LiVO2(TeO3) (space group P212121); r2SCAN; largest electro-optic tensor element r_ij 6.82 pm/V; (n³r)_max 62.0 pm/V; maximum n³r/ε with ε along the applied field 3.68 pm/V
Na3MoO3F3 (space group R3); r2SCAN; largest electro-optic tensor element r_ij 3.56 pm/V; (n³r)_max 12.1 pm/V; maximum n³r/ε with ε along the applied field 2.02 pm/V
BaHgS2 (space group Pmc21); r²SCAN and r²SCAN+rVV10; largest electro-optic tensor element r_ij 5.51 pm/V; (n³r)_max 82.8 pm/V; maximum n³r/ε with ε along the applied field 5.38 pm/V
CdC2O4·3H2O (space group P-1); r²SCAN+rVV10; largest electro-optic tensor element r_ij 0.00 pm/V; (n³r)_max 0.00 pm/V; maximum n³r/ε with ε along the applied field 0.00 pm/V
γ-NaAlO2; r2SCAN; largest electro-optic tensor element r_ij 0.14 pm/V; (n³r)_max 0.56 pm/V; maximum n³r/ε with ε along the applied field 0.08 pm/V
La3Y5O12 (space group P1); r2SCAN; largest electro-optic tensor element r_ij 0.50 pm/V; (n³r)_max 3.83 pm/V; maximum n³r/ε with ε along the applied field 0.26 pm/V
RuIn3 (space group P42/mnm); r2SCAN; largest electro-optic tensor element r_ij 0.00 pm/V; (n³r)_max 0.00 pm/V; maximum n³r/ε with ε along the applied field 0.00 pm/V
SeO2 (space group Cc); r²SCAN and r²SCAN+rVV10; largest electro-optic tensor element r_ij 13.2 pm/V; (n³r)_max 96.6 pm/V; maximum n³r/ε with ε along the applied field 10.6 pm/V
BaNd2PtO5 (space group P4/mbm); r2SCAN; largest electro-optic tensor element r_ij 0.00 pm/V; (n³r)_max 0.00 pm/V; maximum n³r/ε with ε along the applied field 0.00 pm/V
GeO2 (space group Pna21); r2SCAN; largest electro-optic tensor element r_ij 1.44 pm/V; (n³r)_max 6.33 pm/V; maximum n³r/ε with ε along the applied field 1.22 pm/V
Cu2BeSiS4 (space group I-42m); r2SCAN; largest electro-optic tensor element r_ij 0.55 pm/V; (n³r)_max 8.80 pm/V; maximum n³r/ε with ε along the applied field 1.06 pm/V
LaPdSbO6 (space group P312); r2SCAN; largest electro-optic tensor element r_ij 1.86 pm/V; (n³r)_max 22.3 pm/V; maximum n³r/ε with ε along the applied field 1.46 pm/V
MgHg2Se2S (space group Cmc21); r²SCAN and r²SCAN+rVV10; largest electro-optic tensor element r_ij 11.8 pm/V; (n³r)_max 230 pm/V; maximum n³r/ε with ε along the applied field 14.6 pm/V
Ag2MgSiSe3S (space group Cm); r2SCAN; largest electro-optic tensor element r_ij 2.15 pm/V; (n³r)_max 32.8 pm/V; maximum n³r/ε with ε along the applied field 3.84 pm/V
Fe2AsP3 (space group Pm); r2SCAN; largest electro-optic tensor element r_ij 1.65 pm/V; (n³r)_max 143 pm/V; maximum n³r/ε with ε along the applied field 4.88 pm/V
BaGeB2Se6 (space group P1); r2SCAN; largest electro-optic tensor element r_ij 5.38 pm/V; (n³r)_max 91.7 pm/V; maximum n³r/ε with ε along the applied field 7.76 pm/V
ScAs3O9 (space group Cc); r2SCAN; largest electro-optic tensor element r_ij 2.07 pm/V; (n³r)_max 10.8 pm/V; maximum n³r/ε with ε along the applied field 1.43 pm/V
Ba4BiSbO (space group I4mm); r²SCAN and r²SCAN+rVV10; largest electro-optic tensor element r_ij 5.06 pm/V; (n³r)_max 115 pm/V; maximum n³r/ε with ε along the applied field 6.67 pm/V
PbTeO3 (space group P41); r2SCAN; largest electro-optic tensor element r_ij 4.39 pm/V; (n³r)_max 46.4 pm/V; maximum n³r/ε with ε along the applied field 1.67 pm/V
Ba2Ti6O11N2 (space group Cm); r2SCAN; largest electro-optic tensor element r_ij 6.48 pm/V; (n³r)_max 76.1 pm/V; maximum n³r/ε with ε along the applied field 2.06 pm/V
Cd3BeS4 (space group P-43m); r2SCAN; largest electro-optic tensor element r_ij 2.67 pm/V; (n³r)_max 33.8 pm/V; maximum n³r/ε with ε along the applied field 3.75 pm/V; index of refraction 2.329
Tm(HCO2)3 (space group R3m); r2SCAN; largest electro-optic tensor element r_ij 2.72 pm/V; (n³r)_max 14.0 pm/V; maximum n³r/ε with ε along the applied field 1.83 pm/V
AgMg2GaTe4 (space group I-42m); r²SCAN and r²SCAN+rVV10; largest electro-optic tensor element r_ij 4.10 pm/V; (n³r)_max 72.1 pm/V; maximum n³r/ε with ε along the applied field 8.10 pm/V
Mg3WN4 (space group Pmn21); r2SCAN; largest electro-optic tensor element r_ij 0.90 pm/V; (n³r)_max 8.98 pm/V; maximum n³r/ε with ε along the applied field 0.99 pm/V